Calculated properties

* ScGe2BiSe5 (space group P3m1, trigonal): rev-vdW-DF2 unit-cell volume 226.3 Å³, number of atoms in the cell 9
* SrCuFeO3 (space group P4/nmm, tetragonal): r2SCAN+U volume of the unit cell (12 atoms) 157.4 Å³
* Sc4In3Se (space group Cmmm, orthorhombic): PBEsol volume of the conventional unit cell 367.1 Å³, number of formula units Z 2
* Fe2CoRu (space group F-43m, cubic): r2SCAN conventional cell volume (16 atoms) 198.4 Å³
* HfLiNi (space group I4mm, tetragonal): r2SCAN conventional cell volume 90.56 Å³, number of atoms in the cell 6, volume per atom 15.09 Å³
* In3Sb2 (space group P-3m1, trigonal): SOGGA11 cell volume V 152.8 Å³, number of atoms in the cell 5
* SrPbHf2O6 (space group P4/mmm, tetragonal): r2SCAN volume of the conventional unit cell 139.0 Å³, number of formula units Z 1
* Pt2Au (space group Fd-3m, cubic): r2SCAN conventional cell volume 409.1 Å³, number of atoms in the cell 24
* Ba3PtAu2As3 (space group R32, rhombohedral): PET-OMat-S (machine-learned potential) unit cell volume (hexagonal axes) 748.7 Å³, number of formula units Z 3
* Mg3La3Pt2Pd (space group P-62m, hexagonal): PET-OMat-S (machine-learned potential) volume of the unit cell 215.2 Å³, number of atoms in the cell 9, volume per atom 23.91 Å³
* CdZn2Se3 (space group P3m1, trigonal): Stillinger-Weber (force field) unit cell volume 145.8 Å³, number of formula units Z 1
* CoRh2Zn (space group P4/mmm): r2SCAN conventional cell volume 52.80 Å³, number of atoms in the cell 4
* Ca2AuGaSe4 (space group I-42m, tetragonal): PET-MAD-S 1.6 (machine-learned potential) cell volume 472.4 Å³, number of atoms in the cell 16
* Ir4Ni2Pd3 (space group Immm): PBEsol unit-cell volume (18 atoms) 242.3 Å³
* CdI2-type magnesium iodide: PBE+D3(BJ) cell volume V 100.4 Å³, number of atoms in the cell 3, volume per atom 33.46 Å³
* TaAu3 (space group Pmmn, orthorhombic): PET-OMat-S (machine-learned potential) cell volume V (Z = 2) 141.4 Å³
* RuSn2 (space group I4/mcm, tetragonal): PBEsol cell volume V (Z = 4) 230.7 Å³
* Hf2ZrTaSi2 (space group Fmm2, orthorhombic): r2SCAN cell volume V (24 atoms) 431.5 Å³, volume per atom 17.98 Å³
* Co3NiGeSi3 (space group Pm, monoclinic): PBEsol unit cell volume (Z = 1) 94.58 Å³
* VWO5 (space group Pmma): PET-OMat-S (machine-learned potential) unit cell volume (14 atoms) 164.1 Å³
* Ca2SnBi5 (space group Cmmm, orthorhombic): r2SCAN+rVV10 unit-cell volume 473.3 Å³, number of formula units Z 2
* BaHfAu2Ga2 (space group P-6m2, hexagonal): PET-OMAD-S (machine-learned potential) unit cell volume (Z = 1) 133.7 Å³
* PbSiC2 (space group P-6m2, hexagonal): LDA unit cell volume (4 atoms) 69.35 Å³
* CsAgTe (space group P6_3/mmc, hexagonal): r2SCAN+rVV10 volume of the conventional unit cell (6 atoms) 220.3 Å³, volume per atom 36.71 Å³
* Ge2Si7C (space group R3m, rhombohedral): PET-OMAD-S (machine-learned potential) unit cell volume (hexagonal axes, Z = 3) 552.1 Å³, volume per atom 18.40 Å³
* BaSrZnCl6 (space group P2_1, monoclinic): r2SCAN+rVV10 unit cell volume (Z = 2) 471.1 Å³
* Bi3AsO6 (space group R-3m): r2SCAN volume of the conventional unit cell (hexagonal axes) 1074 Å³, number of formula units Z 6, volume per atom 17.90 Å³
* Ru3PtZn (space group C2/c, monoclinic): PET-OMAD-S (machine-learned potential) unit cell volume 272.0 Å³, number of formula units Z 4, volume per atom 13.60 Å³
* AgAuS (space group Cmcm, orthorhombic): PET-OMAD-S (machine-learned potential) cell volume V 237.4 Å³, number of formula units Z 4, volume per atom 19.78 Å³
* tetragonal magnesium hydride: vdW-DF-C09 unit cell volume 61.26 Å³, number of atoms in the cell 6
* Ti2HfCN2 (space group C2/c, monoclinic): PET-MAD-S 1.6 (machine-learned potential) unit cell volume 253.4 Å³, number of atoms in the cell 24, volume per atom 10.56 Å³
* Hf2Ti2CN (space group Cmmm, orthorhombic): PBE unit cell volume 172.6 Å³, number of atoms in the cell 12